Simulation summary

BaNiNpO$_6$ (C2) by r2SCAN+U shifted to the HSE06 gap → calculated offset of the absorption onset above the band gap 0.04 eV, direct absorption onset at α = 10 μm⁻¹ 2.80 eV, α$_{direct}$ at λ = 589 nm 0.00 per μm, theoretical maximum power conversion efficiency of a 0.5 μm thick solar cell from direct absorption 12.0 %
MgGd$_3$O (R$\bar{3}$m) by PBEsol → lattice constant a 6.803 Å, c-axis length 8.361 Å